Formula; Space group; System; Theory; Result
BCuRh2Sc; P4/mmm, tetragonal; -; PBEsol; volume 13.2 Å³/atom
Nb3Sb; Pm-3n, cubic; (100) surface; r2SCAN; work function 3.76 eV